Simulation summary

MnFe2 (space group Fd-3m, #227), double counting: fixed, bands: r2scan, kelvin: 600; r2SCAN+DMFT at 600 K with a fixed double counting, paramagnetic, with an assumed rate for phonons; DMFT resistivity at 600 K 99 uOhm cm; S (DMFT, 600 K) -3 μV K⁻¹
Th2N2Se (space group P-3m1, #164), temp. 300 K; r2SCAN; median group velocity of heat-carrying phonons along the direction of highest thermal conductivity 1.6 km/s; median lifetime of the phonons responsible for heat conduction along the easiest heat-flow direction 28 ps
C44H24N4 (space group P-1, #2); r2SCAN+rVV10; calculated lowest direct bandgap 0.43 eV
(110)-oriented AuCu3-type YbSn3 surface, 2 Sn termination above YbSn; r2SCAN; E_vac − E_F 4.15 eV